First-principles data

Within LDA, tetragonal SnGe2 (I4_1/amd, No. 141) is found to have a unit cell volume of 305.3 Å³ and a number of atoms in the cell of 12.
Within r2SCAN+rVV10, Ag12AlGa5 (P-62m) is found to have a cell volume (Z = 1) of 295.6 Å³ and a volume per atom of 16.42 Å³.